Calculated properties

r²SCAN run on TbReCo (Cmcm) finished: mean linear thermal expansion at 300 K in the full quasi-harmonic approximation by r2SCAN = 8.7 10⁻⁶/K, share of the positive part of the expansion at 300 K that modes with a negative Grüneisen parameter cancel, by r2SCAN = 0.00 %, thermal stress on silicon for each kelvin (from the expansion by r2SCAN) = 1.25 MPa/K